DFT results

According to r²SCAN shifted to the HSE06 gap, SrCu3O4 (space group Cmmm, orthorhombic) has a refractive index along the a axis at 589 nm of 2.75, a refractive index for 589 nm light polarised parallel to the b-axis of 2.62 and a refractive index for 589 nm light polarised parallel to the c-axis of 1.82.
According to HISS, a (010)-oriented surface of BaCF (space group C2/m, monoclinic) (slab thickness = 8.7 Å) has an E_vac − E_CBM of 0.7 eV.
According to PBEsol + SOC, Hf2TlC MAX phase has a plasma frequency of 3.9 eV, a root-mean-square Fermi velocity of 0.66 ×10⁶ m/s, a density of states at the Fermi level for both spins of 0.23 per eV per atom, a λ of 0.15, a transport electron-phonon coupling constant of 0.17 and an energy below which phonons contribute 50% of the transport coupling constant λtr of 16 meV.
According to r²SCAN+rVV10 with HSE06 band edges, a WSeTe/WTe2 heterobilayer has a conduction band offset (WSeTe relative to WTe2) of 0.387 eV.
At the r²SCAN+rVV10 level, copper chromium selenophosphate (space group C2, monoclinic) shows a magnetic moment at the Cr site of 2.92 μB.
At the r2SCAN level, RaFe2As2 (space group I4/mmm, tetragonal) shows a formation enthalpy of -0.6 eV/atom.
At the HSE06 level, L1₂-ordered Pt3Ag (+2% [110] uniaxial strain, lateral dimensions fixed) shows a density of states N(E) averaged over approximately EF ± 0.2 eV of 0.655 states/eV per atom, an average vF of 5.384 10⁵ m/s, a strain energy per atom of 5.657 meV atom⁻¹ and a σ_uniaxial (tensile > 0) of 5.447 GPa.
According to r2SCAN, Y2CuAuO4 (space group P-6m2, hexagonal) has a per-atom electron population of the occupied Y(4d) states of 1.2, a band center ε_4d − E_VBM of occupied Y states of -3.80 eV, a per-atom electron population of the occupied Cu(3d) states of 9.6, a band center ε_3d − E_VBM of occupied Cu states of -0.99 eV, a per-atom electron population of the occupied Au(5d) states of 9.5 and a band center ε_5d − E_VBM of occupied Au states of -2.50 eV.
At the r2SCAN level, tetraberyllium boride (space group P4/nmm, tetragonal) shows an intraband plasma frequency of 6.54 eV, a square root of the mean-square Fermi velocity of 12.1 ×10⁵ m/s, a ρ0 × λ of 14.1 ×10⁻¹⁶ Ω m², a minimum plasma frequency of 4.43 eV, a highest plasma frequency ωp in any direction of 7.36 eV and a ρ × λ (best axis) of 11.5 ×10⁻¹⁶ Ω m².
At the r²SCAN with HSE06's shift level, amorphous Si0.7B0.25Zr0.05O0.662N0.809 (remark: a learned potential made the glass) shows a theoretical optical band gap (Tauc) of 4.123 eV and a real part of the refractive index at 633 nm of 1.819.
According to r2SCAN, a (110)-oriented surface of NaCl-type americium phosphide (slab thickness = 6.0 Å) has a density of states N(E) averaged over approximately EF ± 0.2 eV of 1.334 states/eV per atom, a spin polarization around the Fermi energy of 85.26 % and a largest atomic spin magnetic moment of 6.484 μB.
At the rev-vdW-DF2 level, Ag2CuTaTe4 (space group P-42m) shows a formation enthalpy of -0.2 eV/atom.
At the r²SCAN+rVV10 level, Tl6MgI2Br6 (space group Fm-3m, cubic) shows a per-atom electron population of the occupied Tl(6s) states of 2.0, a band center ε_6s − E_VBM of occupied Tl states of -3.98 eV, a per-atom electron population of the occupied Tl(6p) states of 0.8, a per-atom electron population of the occupied I(5p) states of 5.2, a band center ε_5p − E_VBM of occupied I states of -1.92 eV and a per-atom electron population of the occupied Br(4p) states of 5.5.
At the SevenNet-0 (machine-learned potential) level, ZrRuFeSn (space group F-43m) (remark: without LO-TO splitting) shows a highest-frequency Γ mode without LO–TO splitting of 181 1/cm.
At the HSE06 level, a Sn-on-Si substitution (SnSi) in amorphous Si33.33O66.67 (remark: this method missed its lab check; a learned potential made the glass; HSE06 spreads holes too much in silica) shows a σ of the vertical level E − EV over sites, q = +1 → 0 of 0.45 eV, a σ of the vertical level E − EV over sites, q = 0 → -1 of 0.11 eV, a σ of the vertical level E − EV over sites, q = -1 → 0 of 0.22 eV and a σ of the vertical level E − EV over sites, q = -2 → -1 of 0.39 eV.
At the LDA level, half-Heusler LiCaP shows an atomic volume of 21 Å³/atom.